Calculated properties

- bismuth rhenium oxide BiReO$_4$ (Cmcm, no. 63), (110)-oriented surface: r²SCAN surface energy 1.0 J/m²
- Li (110) on a HfH$_2$ (101) substrate: r²SCAN+rVV10 work of separation 1.44 J/m², shortest distance across 1.86 Å, contact potential -0.502 eV
- Ca$_5$RhPd$_4$ intermetallic (P4/mmm, no. 123): r²SCAN reflectance (450 nm) 50 %, reflectance (550 nm) 65 %, reflectance (633 nm) 69 %, reflectance (650 nm) 69 %
- hafnium titanium germanide HfTiGe (Fmmm, no. 69): r²SCAN volume 18 Å³ per atom
- Cr$_6$Co$_3$NiSi$_2$C$_2$ (Ima2, no. 46): r²SCAN+DMFT at 600 K with a fixed double counting, paramagnetic paramagnet's gap by DMFT 0.0 eV, largest instantaneous local moment along one axis by DMFT 2.09 μB, paramagnet's largest lasting local moment along one axis by DMFT 0.66 μB
- C$_{26}$H$_{31}$NO$_3$ (P1, no. 1): r²SCAN+rVV10 field gradient Vzz (N) -8.53 ×10²¹ V/m², field gradient's asymmetry (N) 0.13, quadrupole coupling size (N) 4.21 MHz, highest NQR line (N) 3.30 MHz
- Sr$_6$As$_2$PSe (P2$_1$/c, no. 14): r²SCAN+rVV10 states at the Fermi level 0.21 per eV per atom
- In$_2$ZrBr$_2$Cl$_4$ (C2/m, no. 12): r²SCAN+rVV10 field gradient Vzz (Cl) 2.95 ×10²¹ V/m², field gradient's asymmetry (Cl) 0.14, quadrupole coupling size (Cl) 5.82 MHz, highest NQR line (Cl) 2.92 MHz
- cesium iron oxide Cs$_4$FeO$_3$ (P-1, no. 2), for T = 300 K: r²SCAN+U+rVV10 frequency below which heat is carried in 100 nm grains (50%) 28 cm-1, frequency below which heat is carried in 100 nm grains (90%) 99 cm-1
- keatite (SiO2) (P43212), -1.5% uniaxial strain along [110]: r²SCAN (remark: doubtful) hole mass (harmonic mean over directions) 2.853 m_e
- calcium cadmium tin oxide CaCdSnO$_4$ (Imma, no. 74): r²SCAN electrons per atom (filled shells, O 2p) 5.2, band centre from the valence band top (filled shells, O 2p) -2.22 eV
- C8H16Cl2N2OPtS (P-1): r²SCAN+rVV10 electrons per atom (filled shells, C 2p) 3.0, band centre from the valence band top (filled shells, C 2p) -5.18 eV, electrons per atom (filled shells, O 2p) 4.8, band centre from the valence band top (filled shells, O 2p) -3.67 eV, electrons per atom (filled shells, S 3p) 2.4, band centre from the valence band top (filled shells, S 3p) -6.77 eV